DFT results

crystal & space group & theory & result \\
\hline
rhombohedral SnSi$_3$ & R3m, #160 & AM05 & volume of the conventional unit cell (hexagonal axes) 284.2 Å³; number of formula units Z 3; volume per atom 23.68 Å³ \\
trigonal SnTiSSe$_3$ & P3m1, #156 & PET-MAD-S 1.6+D3(BJ) (machine-learned potential) & volume of the conventional unit cell 139.8 Å³; number of atoms in the cell 6; volume per atom 23.30 Å³ \\
monoclinic Au$_2$CdGeS$_3$Se & Cm, #8 & GGA-PBEsol & volume of the conventional unit cell (16 atoms) 360.0 Å³ \\
rhombohedral CaCu$_6$Ga$_{12}$ & R$\bar{3}$m, #166 & r²SCAN & volume of the conventional unit cell (hexagonal axes) 923.4 Å³; number of formula units Z 3; volume per atom 16.20 Å³ \\
monoclinic MoNiB$_2$ & P2$_1$/m, #11 & r2SCAN+rVV10 & volume of the conventional unit cell 73.01 Å³; number of formula units Z 2 \\
orthorhombic TaNb$_2$W$_2$Mo & Amm2, #38 & SevenNet-0 (machine-learned potential) & volume of the conventional unit cell (12 atoms) 205.8 Å³ \\
SrCuP & P63/mmc & r²SCAN & volume of the conventional unit cell 124.2 Å³; number of atoms in the cell 6 \\
cubic Al$_4$MgZnO$_8$ & F$\bar{4}$3m, #216 & SevenNet-l3i5 (machine-learned potential) & volume of the conventional unit cell 546.3 Å³; number of atoms in the cell 56 \\
SrRuIrSe6 & P312 & HSE & volume of the conventional unit cell 203.1 Å³; number of formula units Z 1 \\
Li3TaSe4 & P-43m & GGA-PBE & volume of the conventional unit cell (8 atoms) 251.3 Å³ \\
tetragonal BaSc$_2$La & P4/mmm, #123 & GGA-PBEsol & volume of the conventional unit cell (4 atoms) 127.6 Å³ \\
Rb2CuCl4 & Cmce & r²SCAN & volume of the conventional unit cell 800.2 Å³; number of atoms in the cell 28 \\
La3ScO6 & R-3 & r²SCAN & volume of the conventional unit cell (hexagonal axes) 991.0 Å³; number of atoms in the cell 60 \\
tetragonal LaSc$_2$Al$_6$ & I4$_1$/amd, #141 & GGA-PBE & volume of the conventional unit cell (Z = 4) 713.2 Å³ \\
orthorhombic GeZnSSe & Amm2, #38 & rev-vdW-DF2 & volume of the conventional unit cell (8 atoms) 162.0 Å³ \\
Fe2PBr & P4mm & rev-vdW-DF2 & volume of the conventional unit cell (Z = 1) 70.67 Å³ \\